{"compound": "DyCu2BS4", "space_group": "P3121", "method": "r2SCAN", "unit cell volume [Å³]": 404.6, "number of formula units Z": 3}
{"compound": "aluminum", "space_group": "Im-3m", "method": "LDA", "unit cell volume (2 atoms) [Å³]": 32.31}
{"compound": "rubidium metaphosphate", "space_group": "Cmcm", "method": "r2SCAN", "unit cell volume (20 atoms) [Å³]": 374.8, "volume per atom [Å³]": 18.74}
{"compound": "Re6CN", "space_group": "P-6m2", "method": "r2SCAN", "unit cell volume [Å³]": 98.24, "number of formula units Z": 1, "volume per atom [Å³]": 12.28}
{"compound": "chalcopyrite copper indium diselenide", "method": "SevenNet-l3i5 (machine-learned potential)", "unit cell volume (Z = 4) [Å³]": 406.3}
{"compound": "BaSrAuP", "space_group": "F-43m", "method": "PBEsol", "unit cell volume (16 atoms) [Å³]": 436.6}
{"compound": "alpha′-Ag3In", "space_group": "Pm-3m", "method": "r2SCAN", "unit cell volume (Z = 1) [Å³]": 73.45}
{"compound": "BaCu2O", "space_group": "P4/nmm", "method": "r2SCAN", "unit cell volume [Å³]": 140.7, "number of formula units Z": 2}